Simulation summary

According to r2SCAN, SnZn2Mg5 (#140) has a unscreened plasma energy of free electrons of 5.36 eV, a least unscreened plasma energy over polarisations of 5.20 eV, a lowest plasmon of 12.08 eV, a plasmonic quality −ε1/ε2 at 633 nm of 1.0, a sunlight absorbed by an opaque piece of 22 % and a daylight through a 10 nm film of 18 %.
At the PBEsol level, Al3Fe2 (#164) (constrained to the Fe2Ga3 lattice) shows a density of states within about 0.2 eV of the Fermi level of 0.875 states/eV per atom, a spin polarisation near the Fermi level of -53.49 %, a largest spin moment on one atom of 1.690 μB, a magnetocrystalline anisotropy (positive for an easy axis) of 0.093 meV/atom, a magnetocrystalline anisotropy per volume (positive for an easy axis) of 1.058 MJ/m³ and an orbital moment of the most magnetic element of 0.073 μB.
According to r2SCAN, Sn2Ni20GeB6 (#225) has a density of 8.84 g/cm³, an energy above competing phases of 3 meV/atom, a cohesive energy of 5.11 eV/atom and a states at Fermi level of 0.64 per eV per atom.
At the r2SCAN level, MgFe2Al9 (P6/mmm) shows a formation energy of -0.10 eV/atom.
At the r2SCAN level, K3HF2 (#71) shows an energy above hull of 4 meV/atom, a cohesive energy of 3.15 eV/atom and a density of 2.19 g/cm³.
According to r2SCAN, La8RhIrPt2 (P2/m) has a volume of 33.2 Å³/atom.
According to PBEsol, IrAgS2 (#164) (remark: doubtful) has a mean electronic relative permittivity of 21.94 and a long-wavelength refractive index (mean over directions) of 4.684.
At the r2SCAN level, Pd3CaP2 (#12) shows an elastic constant (C44) of 51.8 GPa, an elastic constant (C55) of 54.7 GPa, an elastic constant (C66) of 43.5 GPa, an elastic constant (C15) of 11.2 GPa, an elastic constant (C25) of 4.0 GPa and an elastic constant (C35) of -8.2 GPa.
According to r2SCAN, AlRu2Sc6 (#71) has a states at the Fermi level of 0.75 per eV per atom.
According to r2SCAN with HSE06 band edges, potassium on the barium site in double perovskite ScBa2SbO6 (in the growth environment that most promotes this defect) (remark: further charges may be stable) has a formation energy with Fermi level at valence band top (charge +1) of 1.92 eV, a formation energy with Fermi level at valence band top (charge 0) of 1.32 eV and a formation energy with Fermi level at valence band top (charge -1) of 1.85 eV.
According to r2SCAN, B19 Mg0.5Cd0.5 has a field gradient Vzz (Mg) of -0.09 ×10²¹ V/m², a field gradient's asymmetry (Mg) of 0.53, a quadrupole coupling size (Mg) of 0.443 MHz, a highest NQR line (Mg) of 0.127 MHz, a field gradient Vzz (Cd) of 1.78 ×10²¹ V/m² and a field gradient's asymmetry (Cd) of 0.10.
According to r2SCAN, BeCu2Pt2 (#139) has a bulk modulus of 207 GPa.
At the HSE06 level, aluminum on the zinc site in minrecordite (CaZnC2O6) (remark: further charges may be stable) shows a transition level above valence band (+1/0) of 5.31 eV, a transition level below conduction band (+1/0) of 0.87 eV, a transition level above valence band (0/-1) of 5.60 eV and a transition level below conduction band (0/-1) of 0.58 eV.
At the r2SCAN+SOC level, BiIn2LaTe2S2 (#10) shows a formation energy of -0.84 eV/atom.
At the PBEsol level, Y4SiSeS2 (#10) shows a phonon-limited resistivity at 300 K of 21.9 μΩ cm.
At the r2SCAN-L level, C3Si (#51) ((001)-plane biaxial strain: +4.5%) shows a volume of 8.6 Å³/atom.
According to r2SCAN, IrNi7Fe4 (#2) has a mean Bader charge (Fe) of 0.41 e, a mean Bader charge (Ni) of -0.12 e and a mean Bader charge (Ir) of -0.82 e.
According to r2SCAN, Cs4Au6S5 (P31m) has a powder d of 3.45 pm/V, a largest d with pump and harmonic polarised alike of 8.01 pm/V and a Miller ratio of 0.088 pm/V.
At the r2SCAN level, FeCo3Cs2Te4(010) (#1) shows a surface energy of 0.30 J/m2.
At the r2SCAN level, a neutral copper vacancy (site 2 of 7) in Cu13Pd2 (#2) (calculated in a cell of 30 atoms) shows a mean outward shift of the defect site's first shell of neighbours of -0.022 Å and a largest shift of a host atom of 0.099 Å.
According to r2SCAN, Ga2Ir3Nb (#123) has an electrons per atom (filled shells, Nb 4d) of 4.1, a band centre from the Fermi level (filled shells, Nb 4d) of -2.76 eV, an electrons per atom (filled shells, Ir 5d) of 8.0, a band centre from the Fermi level (filled shells, Ir 5d) of -3.26 eV, an electrons per atom (filled shells, Ga 4s) of 1.0 and a band centre from the Fermi level (filled shells, Ga 4s) of -8.42 eV.
According to r2SCAN, SrTlF5 (#15) has a r2SCAN gap without the coupling of 3.90 eV.
According to r2SCAN, ZnRh5Mg2P2 (#127) has an electrons per atom (filled shells, Rh 4d) of 8.5, a band centre from the Fermi level (filled shells, Rh 4d) of -3.11 eV, an electrons per atom (filled shells, Zn 3d) of 10, a band centre from the Fermi level (filled shells, Zn 3d) of -7.41 eV, an electrons per atom (filled shells, P 3p) of 3.5 and a band centre from the Fermi level (filled shells, P 3p) of -6.14 eV.
According to r2SCAN, Sc7BCl12 (#146) (remark: may be too low, without LO-TO splitting) has a highest phonon frequency of 522 cm-1.
According to r2SCAN, BaRhNpS3 (P21/m) has a sizes of spin moments (with spin-orbit coupling, Rh) of 0.26 μB, a sizes of spin moments (with spin-orbit coupling, Np) of 3.30 μB and a net spin moment (with spin-orbit coupling) of 3.24 μB per formula unit.
According to revPBE0, nickel on the copper site (site 3 of 3) in Ga3Cu3Se2Te4 (#5) (dopant: Ni, 8.33%) has a net spin moment of the cell of 1 μB and a largest spin moment on one atom of 0.941 μB.
According to r2SCAN+U with spin–orbit coupling, electrons in the conduction band of ScCoCa3O6 (#167) (remark: The electrons are so heavy that they may hop rather than move in bands, which the calculation assumes) has a Seebeck coefficient at 900 K (doping 1e+18 per cm³) of -891 μV/K, a Seebeck coefficient at 900 K (doping 1e+19 per cm³) of -692 μV/K, a Seebeck coefficient at 900 K (doping 1e+20 per cm³) of -494 μV/K and a Seebeck coefficient at 900 K (doping 1e+21 per cm³) of -294 μV/K.
According to r2SCAN+U, Mn7PrO12 (#12) has an interband ε2 (3 eV) of 1.6 and an interband ε2 (5 eV) of 4.9.
At the SevenNet-0+D3(BJ) (machine-learned potential) level, Bi3AsSe6 (#160) ((0001)-plane biaxial strain: -1%) shows an energy relative to the unstrained cell of 1.132 meV/atom and a mean in-plane stress, positive in tension of -0.685 GPa.
At the r2SCAN+rVV10 level, GeSe(100) on top of Li3Sb(110) shows a work of separation of 0.601 J/m², a shortest distance across of 2.60 Å and an interface dipole of 0.0327 eV.
At the r2SCAN level, ordered Mg0.5Zn0.5Ir2Ga (#123) shows an electrons per atom (filled shells, Ir 5d) of 8.3, a band centre from the Fermi level (filled shells, Ir 5d) of -2.63 eV, an electrons per atom (filled shells, Zn 3d) of 9.9, a band centre from the Fermi level (filled shells, Zn 3d) of -7.11 eV, an electrons per atom (filled shells, Ga 4s) of 1.2 and a band centre from the Fermi level (filled shells, Ga 4s) of -7.77 eV.
At the r2SCAN level, BeF2 (beryllium fluoride) (#180) shows a powder d of 0.00 pm/V and a largest d with pump and harmonic polarised alike of 0.00 pm/V.